According to hybrid DFT (HSE06), Ba3Li2Te2F4 (space group No. 139) (wavelength: 193) has a n(193 nm, HSE06) of 1.80 and a birefringence Δn (λ = 193 nm, HSE06 bands) of 0.197.